Calculated properties

Ta$_{2}$Cu (space group No. 69) by vdW-DF-cx => volume of the unit cell (Z = 4) 188.4 Å³, volume per atom 15.70 Å³
SnReS4 (space group P3m1) by optB86b-vdW => volume of the unit cell (Z = 1) 122.1 Å³, volume per atom 20.35 Å³
PuZn2 (space group Fd-3m) by DFT (PBEsol) => volume of the unit cell 427.1 Å³, number of formula units Z 8, volume per atom 17.80 Å³
AuSn$_{2}$ (space group No. 225) by PET-MAD-S 1.6 (machine-learned potential) => volume of the unit cell (Z = 4) 306.4 Å³, volume per atom 25.54 Å³
Ca$_{2}$ScAsO$_{6}$ (space group No. 225) by DFT (PBEsol) => volume of the unit cell (40 atoms) 451.7 Å³
dicalcium magnesium disilicate (Ca$_{2}$MgSi$_{2}$O$_{7}$) (space group No. 113) by rVV10 => volume of the unit cell 311.5 Å³, number of atoms in the cell 24
Au$_{7}$Ag (space group No. 225) by HSE06 hybrid DFT => volume of the unit cell (32 atoms) 561.7 Å³, volume per atom 17.55 Å³
VWPd2 (space group Cmmm) by DFT-LDA => volume of the unit cell 111.8 Å³, number of atoms in the cell 8, volume per atom 13.97 Å³
AsCF5N2OTe2 (space group P21/c) by rVV10 => volume of the unit cell (Z = 4) 770.7 Å³
Sc$_{3}$Rh$_{2}$Pt (space group No. 123) by HSE06 hybrid DFT (remark: doubtful: the k-mesh, or the interpolation on it, may be too coarse) => volume of the unit cell 101.4 Å³, number of formula units Z 1
Sc8Se5S (space group Immm) by r2SCAN meta-GGA => volume of the unit cell (28 atoms) 603.7 Å³, volume per atom 21.56 Å³
C$_{5}$H$_{10}$F$_{6}$N$_{2}$O$_{4}$Se$_{2}$ (space group No. 14) by DFT-LDA => volume of the unit cell 1228 Å³, number of atoms in the cell 116, volume per atom 10.59 Å³
Cr2Rh3Pt4 (space group C2/m) by SevenNet-0 (machine-learned potential) (remark: not the ground state) => volume of the unit cell 261.7 Å³, number of atoms in the cell 18, volume per atom 14.54 Å³
Cd7SSeTe5 (space group Cm, No. 8) by Stillinger-Weber (force field) => volume of the unit cell 885.0 Å³, number of formula units Z 2
Mg$_{2}$Ni$_{4}$C (space group No. 141) by DFT (PBEsol) => volume of the unit cell 322.1 Å³, number of atoms in the cell 28
Cs$_{3}$SbO$_{4}$ (space group No. 44) by HSE06 hybrid DFT => volume of the unit cell 435.9 Å³, number of atoms in the cell 16
lead sulphide (PbS) (space group No. 62) by r2SCAN+rVV10 => volume of the unit cell (Z = 4) 209.6 Å³
BTe (space group R-3m) by r2SCAN+D3(BJ) => volume of the unit cell (hexagonal axes) 247.9 Å³, number of atoms in the cell 12
Zr$_{2}$AlN (space group No. 194) by r2SCAN meta-GGA => volume of the unit cell (8 atoms) 131.1 Å³
ScBiO3 (space group Pm-3m) by MACE-MPA-0 (machine-learned potential) => volume of the unit cell 68.24 Å³, number of atoms in the cell 5
Ge$_{2}$SnSe$_{2}$Te (space group No. 44) by PET-MAD-S 1.6 (machine-learned potential) => volume of the unit cell (12 atoms) 317.5 Å³
Rb2InBr5 (space group P4/mmm) by B3LYP => volume of the unit cell (8 atoms) 342.8 Å³
SrLaMo$_{2}$O$_{6}$ (space group No. 44) by r2SCAN meta-GGA => volume of the unit cell 258.0 Å³, number of formula units Z 2
lanthanum dialuminide (LaAl$_{2}$) (space group No. 191) by r2SCAN meta-GGA => volume of the unit cell (Z = 1) 77.19 Å³
Hf$_{3}$NiB$_{2}$ (space group No. 38) by DFT (PBE) => volume of the unit cell 169.2 Å³, number of formula units Z 2, volume per atom 14.10 Å³
Na$_{2}$H$_{2}$SbBr (space group No. 6) by DFT (PBE) => volume of the unit cell (Z = 1) 135.8 Å³
orthorhombic Ca$_{3}$AsN by r2SCAN meta-GGA => volume of the unit cell (20 atoms) 426.6 Å³, volume per atom 21.33 Å³
CaCoSb$_{2}$ (space group No. 129) by SevenNet-0 (machine-learned potential) => volume of the unit cell 187.6 Å³, number of atoms in the cell 8
K$_{5}$AgAs$_{2}$ (space group No. 166) by PET-OMat-S+D3(BJ) (machine-learned potential) => volume of the unit cell (hexagonal axes) 753.3 Å³, number of formula units Z 3
CsLuCd$_{3}$Te$_{5}$ (space group No. 160) by r2SCAN meta-GGA => volume of the unit cell (hexagonal axes, 30 atoms) 1102 Å³
CuBS$_{2}$ (space group No. 36) by r2SCAN+rVV10 => volume of the unit cell (16 atoms) 273.9 Å³, volume per atom 17.12 Å³
seifertite (silicon(IV) oxide) (space group No. 60) by PET-OMAD-S (machine-learned potential) => volume of the unit cell (12 atoms) 92.69 Å³